Simulation summary

1. SbSeI (antimony selenoiodide) (Pnma): r2SCAN+rVV10 volume of the conventional unit cell 384.0 Å³, number of formula units Z 4
2. BeS (beryllium sulphide) (R-3m): rVV10 volume of the conventional unit cell (hexagonal axes, 12 atoms) 190.2 Å³, volume per atom 15.85 Å³
3. ScZrTc (P4/nmm): r2SCAN+rVV10 volume of the conventional unit cell 118.9 Å³, number of atoms in the cell 6
4. NiFeZr8Ru7Te8 (F-43m): r2SCAN+rVV10 volume of the conventional unit cell (Z = 4) 1962 Å³, volume per atom 19.62 Å³
5. ZrAgGa2 (P4/mmm): DFT-r2SCAN volume of the conventional unit cell (Z = 1) 70.04 Å³
6. D022 NbPd3 (I4/mmm): MACE-MPA-0 (machine-learned potential) volume of the conventional unit cell 125.6 Å³, number of formula units Z 2
7. Co5Fe3 (Cmmm): MEAM (force field) volume of the conventional unit cell 183.9 Å³, number of atoms in the cell 16
8. Sc2In3GaN6 (Cm): DFT-PBE volume of the conventional unit cell 290.2 Å³, number of formula units Z 2